At the RPBE level, Cu6Nb7 [R-3m, rhombohedral] shows a unit cell volume (hexagonal axes) of 608.0 Å³, a number of formula units Z of 3 and a volume per atom of 15.59 Å³.

At the PET-OMAD-S (machine-learned potential) level, AlCuHg2SSe3 [Cm, monoclinic] shows a unit cell volume (16 atoms) of 382.0 Å³ and a volume per atom of 23.87 Å³.

According to DFT (PBEsol), AsGa2O7PSr [R3, rhombohedral] has a unit cell volume (hexagonal axes, Z = 3) of 571.7 Å³ and a volume per atom of 15.88 Å³.

At the PET-OMat-S (machine-learned potential) level, Ta2VN3 [Pmn21] shows a unit cell volume of 122.9 Å³ and a number of formula units Z of 2.

According to HSE06 hybrid DFT, AgAuIn2Te8 [P-1, triclinic] has a unit cell volume (Z = 1) of 370.2 Å³ and a volume per atom of 30.85 Å³.

According to r²SCAN+rVV10, Ni2Te3Ti [P21/m, monoclinic] has a unit cell volume of 270.7 Å³ and a number of formula units Z of 2.

According to r2SCAN meta-GGA, HfIrPd2 [P4/mmm, tetragonal] has a unit cell volume (4 atoms) of 62.44 Å³ and a volume per atom of 15.61 Å³.

According to PET-OMat-S (machine-learned potential), Al4B3Sb7 [Imm2, orthorhombic] has a unit cell volume (28 atoms) of 693.7 Å³ and a volume per atom of 24.78 Å³.